{"formula": "BaNi2Cu2Au2ZnSn2", "sg": "R-3m, rhombohedral", "xc": "r2SCAN", "crystallographic density D_x [g/cc]": 9.42, "E_hull (compound itself excluded from the hull) [meV per atom]": 161, "cohesive energy [eV atom⁻¹]": 3.62, "total density of states (TDOS) at E_F [per eV per atom]": 0.37}